At the r2SCAN+rVV10 level, the (101) surface of Cu2GaAlTe4 (space group I-4) (ending in Te over Al, from the bulk band edges) shows a surface ionization energy of 4.93 eV.

At the DFT (r2SCAN) level, Al2ZnSc (space group P4/mmm) shows an absorption of a small sphere in water (400 to 700 nm) of 12 μm²/μm³ and an absorption of a small sphere in water (700 to 1350 nm) of 5.9 μm²/μm³.

At the r2SCAN+rVV10 level, MgAg2K2Br6 (space group C2/m) shows an electron density of states mass of 0.37 m_e, an effective density of conduction states at 300 K of 5.7e+18 per cm³, a distance to the next conduction band of 1.55 eV, a hole mass of 1.5 m_e, a hole density of states mass of 2.9 m_e and an effective density of valence states at 300 K of 1.3e+20 per cm³.

According to hybrid DFT (HSE06), V2Nb3O8 (space group P-1) has a calculated least direct gap of 0.48 eV.

At the PBEsol+SOC level, MoW3 (space group Fm-3m) shows a phonon energy below which half of the resistivity at 77 K lies of 20 meV.

According to DFT (r2SCAN), WRe2Os2C (space group P-6m2) has a shear modulus of 210 GPa and a Young's modulus of 535 GPa.

According to r2SCAN+rVV10, In (101) [I4/mmm] on a CaSnO3 (010) [Pnma] substrate (remark: this method failed a lab check: work of separation) has a work of separation of 1.16 J/m².

According to r2SCAN+rVV10, PaTl3Sb3S8 (space group R-3m) has a magnetic moment of 0.00 μB per atom.

According to DFT (r2SCAN), Rh5Fe (space group C2/m) has a field gradient Vzz (Fe) of -1.16 ×10²¹ V/m² and a field gradient's asymmetry (Fe) of 0.17.

According to DFT-PBEsol, KPS2 (space group P-3m1) has a transverse speed of sound in a polycrystal of 3.539 km/s and an elastic Debye temperature of 425.1 K.

According to DFT (r2SCAN), CaBeZr2N4 (space group Cmcm) has an electron density of states mass of 0.43 m_e, an effective density of conduction states at 300 K of 7.1e+18 per cm³, a distance to the next conduction band of 0.51 eV, a hole mass of 0.97 m_e, a hole density of states mass of 2.6 m_e and an effective density of valence states at 300 K of 1e+20 per cm³.

At the r2SCAN+rVV10 level, InSb3S6 (space group Cmc21) shows a hole density of states mass of 6.6 m_e, an effective density of valence states at 300 K of 4.2e+20 per cm³ and a distance to the next valence band of 0.00 eV.

At the HSE06+SOC level, holes in LiCsN2H4S2O6 (space group P-1) (remark: The holes are so heavy that they may hop rather than move in bands, which the calculation assumes) shows a Seebeck coefficient at 300 K (doping 1e+18 per cm³) of 714 μV/K, a Seebeck coefficient at 300 K (doping 1e+19 per cm³) of 516 μV/K, a Seebeck coefficient at 300 K (doping 1e+20 per cm³) of 317 μV/K and a Seebeck coefficient at 300 K (doping 1e+21 per cm³) of 118 μV/K.

According to DFT (r2SCAN), a neutral oxygen vacancy in zinc silicate-III (8d site (0.16, 0.55, 0.8), O-rich conditions) has a unrelaxed formation energy of 5.70 eV and a change of net moment of 0.0 μB.

At the DFT (r2SCAN) level, RhLa2Ge3 (space group Pmm2) shows an absorption of a small sphere in water (400 to 700 nm) of 16 μm²/μm³ and an absorption of a small sphere in water (700 to 1350 nm) of 5.0 μm²/μm³.

According to hybrid DFT (HSE06), ZnCdMg2S4 (space group Pmn21) has a calculated least direct gap of 3.54 eV.

At the DFT (r2SCAN) level, Si in place of Ga at the interface of Pt(001) on GaN(0001) (1.42×10¹⁴ per cm²) (remark: a nearly equal site gives another shift; the cell has a built-in field; a lone dopant may differ; an idealized interface; this method failed its lab check on Si and Ge) shows an electron barrier of 0.85 eV and a hole barrier of 1.50 eV.

At the r2SCAN+U level, CrAg2CaF8 (space group P2/m) shows a field gradient Vzz (Ag) of -9.10 ×10²¹ V/m², a field gradient's asymmetry (Ag) of 0.40, a field gradient Vzz (Ca) of 4.69 ×10²¹ V/m², a field gradient's asymmetry (Ca) of 0.09, a quadrupole coupling size (Ca) of 4.62 MHz and a highest NQR line (Ca) of 0.990 MHz.

According to DFT (r2SCAN), Mg6Cu16Si7-type Ni16Ta6Ge7 has a shear modulus of 103 GPa, a Young's modulus of 269 GPa, a Poisson ratio of 0.30, a density of 11.6 g/cm³, a hydrostatic bulk modulus of 228 GPa and a universal anisotropy index of 0.00.

At the hybrid DFT (HSE06) level, Cd2Si2PSbAs2 (space group C2) shows a shortest distance from Cd to its first shell of neighbours of 2.563 Å and a longest distance from Cd to its first shell of neighbours of 2.796 Å.

At the HSE06+D3 level, PtTi3S8 (space group P-3m1) shows a calculated smallest direct gap of 1.212 eV.

According to DFT-PBEsol, MoNaRbF6 (space group P312) (remark: doubtful) has a largest spin moment on one atom of 1.236 μB.

At the DFT (r2SCAN) level, AgPdIrLa2 (space group P4/nmm) shows a permittivity at 633 nm (ε1) of 1.8 and a permittivity at 633 nm (ε2) of 20.

According to DFT (r2SCAN), AlTa3N (space group Cmcm) has a formation energy of -0.69 eV per atom.